Simulation summary

According to GGA-PBEsol, Ti3MoGa2 in P-3m1, trigonal has a volume of the unit cell (6 atoms) of 91.20 Å³ and a volume per atom of 15.20 Å³.

At the vdW-DF3-opt2 level, KPb2Cl5 in P21/c (remark: it relaxed far from the starting structure) shows a volume of the unit cell (Z = 4) of 862.7 Å³ and a volume per atom of 26.96 Å³.

According to optB88-vdW, ZrWSe4 in P2/m, monoclinic has a volume of the unit cell (6 atoms) of 140.2 Å³.

According to LDA, Na3AsSe4 in I-43m, cubic has a volume of the unit cell of 366.3 Å³ and a number of atoms in the cell of 16.

At the MACE-MPA-0 (machine-learned potential) level, KNp2Te6 in Immm, orthorhombic shows a volume of the unit cell of 620.4 Å³ and a number of formula units Z of 2.

According to r²SCAN, Mn2FePtNi8 in Cm, monoclinic has a volume of the unit cell of 277.5 Å³, a number of atoms in the cell of 24 and a volume per atom of 11.56 Å³.

At the GFN1-xTB (tight binding) level, TaSi3C4 in P3m1, trigonal shows a volume of the unit cell of 190.8 Å³, a number of formula units Z of 2 and a volume per atom of 11.93 Å³.

According to GGA-PBEsol, Li4In3Ga in P4/mmm has a volume of the unit cell (8 atoms) of 142.2 Å³ and a volume per atom of 17.78 Å³.

According to r²SCAN+rVV10, La4RhTe3 in P2/c has a volume of the unit cell of 522.6 Å³, a number of atoms in the cell of 16 and a volume per atom of 32.66 Å³.

According to rev-vdW-DF2, ZrHfS3Se in Cm, monoclinic has a volume of the unit cell of 550.6 Å³ and a number of formula units Z of 4.

According to PET-MAD-S 1.6 (machine-learned potential), LiAgH3 in R3c has a volume of the unit cell (hexagonal axes) of 279.4 Å³, a number of atoms in the cell of 30 and a volume per atom of 9.313 Å³.

According to GGA-PBEsol, RuRh in P-3m1, trigonal has a volume of the unit cell of 53.73 Å³ and a number of formula units Z of 2.

According to r²SCAN+rVV10, ordered YSb0.75P0.25 in Cmmm, orthorhombic has a volume of the unit cell (16 atoms) of 444.3 Å³.

At the GGA-PBEsol level, Mg2Zn4S5Te in P3 shows a volume of the unit cell of 259.2 Å³ and a number of atoms in the cell of 12.

At the optPBE-vdW level, InAl5Sb6 in C222, orthorhombic shows a volume of the unit cell of 754.9 Å³ and a number of formula units Z of 2.

According to r²SCAN, Cs2LaRuO6 in Fm-3m has a volume of the unit cell of 651.5 Å³ and a number of atoms in the cell of 40.

According to LDA, cubic perovskite magnesium metastannate has a volume of the unit cell of 63.22 Å³ and a number of atoms in the cell of 5.

According to r²SCAN, Ag2Hg2SiSe3S2 in C2, monoclinic has a volume of the unit cell of 506.0 Å³, a number of atoms in the cell of 20 and a volume per atom of 25.30 Å³.

According to HSE06+D3(BJ), Na2PdBr6 in R-3 has a volume of the unit cell (hexagonal axes, Z = 3) of 705.2 Å³.

At the PET-OMat-S+D3(BJ) (machine-learned potential) level, LuTaO4 (lutetium tantalate) in C2/m, monoclinic shows a volume of the unit cell of 353.6 Å³ and a number of atoms in the cell of 24.

According to r²SCAN, V2TaC2 in C2/c, monoclinic has a volume of the unit cell of 222.5 Å³ and a number of formula units Z of 4.

At the r²SCAN level, Mg3IrO6 in R-3, rhombohedral shows a volume of the unit cell (hexagonal axes) of 625.8 Å³, a number of atoms in the cell of 60 and a volume per atom of 10.43 Å³.

At the GGA-PBE level, ThCr2Si2-type BaCo2As2 shows a volume of the unit cell of 200.2 Å³ and a number of atoms in the cell of 10.

At the r²SCAN+rVV10 level, Ag6PaCl12 in R-3, rhombohedral shows a volume of the unit cell (hexagonal axes, Z = 3) of 1390 Å³.